We ran G₀W₀@r2SCAN on monoclinic Ir$_7$Ru$_3$ [C2/m] and found that its τ$_e$ at 2 eV (G₀W₀) is 4.2 fs, its single-shot GW inelastic MFP of excited electrons at 2 eV is 3.7 nm, its single-shot GW inelastic MFP of excited electrons at 5 eV is 2.1 nm, its G0W0 hole lifetime at 2 eV is 5.1 fs and its hole λ$_{inel}$ (2 eV, G₀W₀) is 3.0 nm.

When MoRh5Pt6 [Immm] is calculated with r2SCAN meta-GGA, the electronic density of states N(E$_F$) with SO coupling is 1.11 per eV per atom.

When Mg2ZnO3 [I4/mmm] (+1% biaxial strain in the (100) plane) is calculated with HSE06@PBE, the calculated E$_g$ (direct) is 4.881 eV.

We ran r2SCAN meta-GGA on the trigonal Al$_6$BFe$_{10}$ (11-20) surface [P-31m] and found that its E$_{surf}$ is 1.98 J m⁻².

We ran r2SCAN with HSE06 band edges on V$_{Ca}$ in dolomite C$_2$CaMgO$_6$ (growth conditions most conducive to defect formation) and found that its formation energy with the Fermi level at midgap is 0.38 eV.

When orthorhombic AlBeO$_4$Sc [Pnma] is calculated with DD-RSH-CAM, the calculated band-gap energy is 8.86 eV.

When hexagonal CCaNi$_3$Rh [P6/mmm] is calculated with r2SCAN meta-GGA, the ρλ product along the least favorable axis is 31.1 ×10⁻¹⁶ Ω m².

When tetragonal FeGaMg [P4/nmm] is calculated with r2SCAN meta-GGA, the cell volume per atom is 16.0 Å³ per atom.

We ran r2SCAN meta-GGA on tetragonal HfMo$_4$Nb$_5$ [P4/mmm] and found that its shortest Nb–Mo distance is 2.74 Å and its shortest Hf–Nb distance is 2.99 Å.

We ran r2SCAN meta-GGA on tetragonal TiV$_5$W$_2$ [I4/mmm] and found that its ρ$_{calc}$ is 9.69 g cm⁻³.

When triclinic O$_6$Sr$_2$TaTi [P-1] is calculated with r2SCAN+U, the principal EFG component V$_{zz}$ at the Sr site is -3.16 ×10²¹ V/m², the Sr quadrupolar asymmetry parameter η$_Q$ is 0.13, the absolute value of the nuclear quadrupole coupling constant of strontium is 23.3 MHz, the maximum strontium nuclear quadrupole resonance (NQR) frequency is 3.88 MHz, the principal EFG component V$_{zz}$ at the Ti site is 5.91 ×10²¹ V/m² and the Ti quadrupolar asymmetry parameter η$_Q$ is 0.29.

When Zn$_{Sn}$ in orthorhombic O$_4$SnZn$_2$ [Cmmm] is calculated with r2SCAN with HSE06 band edges, the ZPL (e⁻ capture at q = -1) is 0.91 eV, the relaxation energy for electron capture in charge state -1 is 0.84 eV, the mean phonon energy ħω for electron capture at q = -1 is 42 meV, the Huang–Rhys factor (lower bound) for electron capture in the -1 charge state is 19.7 and the classical barrier for electron capture by multiphonon emission at a center of charge -1 is 0.00 eV.

We ran r2SCAN meta-GGA on TlScCdF6 [P312] and found that its hole effective mass m$_h$* harmonically averaged over directions is 1.768 m0.

We ran HSE06+SOC on tetragonal GeP$_4$SiZn$_2$ [I-4] and found that its S$_{undoped}$(900 K) is 145 μV/K.

We ran r2SCAN meta-GGA on hexagonal Ni$_7$W [P-6m2] and found that its lowest optical phonon frequency at Γ (imaginary shown as negative) is 109.4 cm^-1.

When orthorhombic Cu$_4$SiZn [Cmcm] is calculated with r2SCAN meta-GGA, the cell volume per atom is 12.8 Å³ per atom.

We ran r2SCAN meta-GGA on the orthorhombic Mo$_4$O$_{11}$ (100) surface [Pnma] (terminated by half a layer of O, with MoO beneath) and found that its WF is 6.13 eV.

When monoclinic Ca$_2$PPt$_6$ [C2/m] is calculated with r2SCAN meta-GGA, the elastic tensor component C$_{11}$ is 253 GPa, the elastic tensor component C$_{12}$ is 102 GPa, the elastic tensor component C$_{13}$ is 135 GPa, the elastic tensor component C$_{22}$ is 268 GPa, the elastic tensor component C$_{23}$ is 124 GPa and the elastic tensor component C$_{33}$ is 202 GPa.

We ran r2SCAN meta-GGA on Cr2GaC [R3m] and found that its intraband plasma frequency is 1.94 eV, its root-mean-square Fermi velocity is 1.94 ×10⁵ m/s, its λ × ρ$_0$ is 27.6 ×10⁻¹⁶ Ω m², its smallest principal plasma frequency is 1.34 eV, its maximum plasma energy ħω_p is 2.18 eV and its ρλ product along the best axis is 22.8 ×10⁻¹⁶ Ω m².

We ran r2SCAN+SOC on mobile holes (h⁺) in tetragonal Br$_2$K$_4$O [I4/mmm] and found that its thermopower at 600 K for a doping level of 1e+18 cm⁻³ is 777 μV/K, its thermopower at 600 K for a doping level of 1e+19 cm⁻³ is 578 μV/K, its thermopower at 600 K for a doping level of 1e+20 cm⁻³ is 380 μV/K and its thermopower at 600 K for a doping level of 1e+21 cm⁻³ is 182 μV/K.

When InGe2Sb [I-42d] is calculated with DFT (PBEsol), the lowest optical phonon frequency at Γ (imaginary shown as negative) is 42.48 cm^-1.

When Cs2NaNiBr6 [P-3m1] is calculated with r2SCAN+U+rVV10, the shortest Ni–Br distance is 2.54 Å, the shortest Na–Br distance is 2.83 Å and the shortest Cs–Br distance is 3.69 Å.

We ran r2SCAN meta-GGA on the δ-O$_3$SiSr (011) surface (O-terminated, with Sr beneath) and found that its E$_{surf}$ is 0.76 J m⁻².

When O$_{S}$ in galena (PbS) (growth conditions most conducive to defect formation) is calculated with r2SCAN+rVV10 with HSE06 band edges, the E$_{form}$ at the VBM (q = 0) is 0.73 eV.

We ran DFT (PBEsol) on rhombohedral CuSr [R-3m] (+0.75% (0001) biaxial strain) and found that its D(E) averaged from about 0.2 eV below to about 0.2 eV above E$_F$ is 0.565 states/eV per atom, its mean Fermi speed is 4.789 10⁵ m/s, its energy relative to the unstrained structure is 0.495 meV per atom and its average in-plane stress (tensile positive) is 0.542 GPa.

We ran r2SCAN meta-GGA on hexagonal LuPPt [P-6m2] and found that its mean Bader charge on lutetium atoms is 1.85 e, its mean Bader charge on platinum atoms is -1.18 e and its mean Bader charge on phosphorus atoms is -0.67 e.

When monoclinic ClH$_2$O$_6$RbSe$_2$Zn [P2/c] (T/K = 300) is calculated with r2SCAN meta-GGA, the κ$_{lat}$ is 1.2 W/mK, the lattice thermal conductivity without isotope scattering is 1.2 W/mK, the lattice thermal conductivity including grain-boundary scattering (100 nm grains) is 1.0 W/mK, the lattice thermal diffusivity is 0.65 mm²/s and the constant-volume heat capacity is 1.85 MJ/(m³ K).

We ran r2SCAN meta-GGA on Hf2SnB [P63/mmc] and found that its ρλ product along the least favorable axis is 67.6 ×10⁻¹⁶ Ω m².

When YScSb2 [Pmmn] is calculated with r2SCAN+rVV10, the principal EFG component V$_{zz}$ at the Y site is -1.49 ×10²¹ V/m², the Y quadrupolar asymmetry parameter η$_Q$ is 0.23, the principal EFG component V$_{zz}$ at the Sc site is 1.10 ×10²¹ V/m², the Sc quadrupolar asymmetry parameter η$_Q$ is 0.06, the absolute value of the nuclear quadrupole coupling constant of scandium is 5.86 MHz and the maximum scandium nuclear quadrupole resonance (NQR) frequency is 1.26 MHz.

When orthorhombic Au$_4$BaSi$_2$ [Cmmm] is calculated with r2SCAN meta-GGA, the modulus of rigidity (G) is 33.0 GPa, the Young's modulus E is 86.8 GPa, the Poisson ratio (ν) is 0.31, the ρ$_{calc}$ is 11.4 g cm⁻³, the inverse volume compressibility is 76.9 GPa and the A$_U$ is 0.78.

We ran SevenNet-l3i5 (machine-learned potential) on monoclinic Al$_2$In$_2$P$_3$Sb [Cm] and found that its lowest optical phonon frequency at Γ (imaginary shown as negative) is 64.91 cm^-1.

In experiments on B2Mn (P6/mmm), the band gap is 0 eV (a metal, no gap). We ran HSE06 hybrid DFT on hexagonal B$_2$Mn [P6/mmm] (remark: not the ground state) and found that its calculated band-gap energy is 0.00 eV.